First-principles data

Within r²SCAN-L, Heusler Pd2MgSb is found to have a conventional cell volume of 277.8 Å³ and a number of formula units Z of 4.
Within r²SCAN, HfU2K3S6 [C2/m, monoclinic] is found to have a unit cell volume of 607.0 Å³ and a number of formula units Z of 2.
Within r²SCAN, InNaRb2F6 [C2/c, monoclinic] is found to have a cell volume V of 736.8 Å³, a number of formula units Z of 4 and a volume per atom of 18.42 Å³.
Within PET-OMAD-S (machine-learned potential), Tl2HCl [P4/mbm] is found to have a unit cell volume of 184.3 Å³ and a number of formula units Z of 2.
Within HSE, Heusler InCu2Sc [Fm-3m, cubic] is found to have a unit-cell volume (Z = 4) of 263.0 Å³.
Zn2CaSiH2 [P-3m1, trigonal] was studied in r²SCAN, where its unit cell volume (Z = 1) equals 89.16 Å³.
B19 AuTi [Pmma, orthorhombic] was studied in GGA-PBEsol, where its volume of the conventional unit cell (Z = 2) equals 64.94 Å³.
NiSrOS [P4/nmm, tetragonal] was studied in r²SCAN, where its volume of the unit cell (Z = 2) equals 137.5 Å³.
Within DFT-LDA, VIn16Sc15S48 [P1, triclinic] is found to have a volume of the conventional unit cell of 1753 Å³ and a number of formula units Z of 1.
Within SevenNet-0 (machine-learned potential), BaGe2O5 [C2/c] is found to have a unit cell volume (32 atoms) of 433.1 Å³ and a volume per atom of 13.54 Å³.
Within HSE, Bi6In3CaSr2 [C2/m, monoclinic] is found to have a unit cell volume of 735.9 Å³ and a number of atoms in the cell of 24.
Within r²SCAN, KGdHfO4 [Pbcm] is found to have a volume of the conventional unit cell (Z = 4) of 424.5 Å³ and a volume per atom of 15.16 Å³.
TiHfMg2N4 [P2/m, monoclinic] was studied in HSE, where its unit cell volume (8 atoms) equals 83.17 Å³ and its volume per atom equals 10.40 Å³.
Within SevenNet-l3i5 (machine-learned potential), TlCs4F5 [C2/m, monoclinic] is found to have a cell volume V of 549.4 Å³ and a number of atoms in the cell of 20.
Within HSE, AlKFr2Cl6 [Fm-3m, cubic] is found to have a cell volume V (40 atoms) of 1253 Å³.
BiSnInCu3 [R3, rhombohedral] was studied in PET-OMAD-S (machine-learned potential), where its unit cell volume (hexagonal axes) equals 345.4 Å³, its number of atoms in the cell equals 18 and its volume per atom equals 19.19 Å³.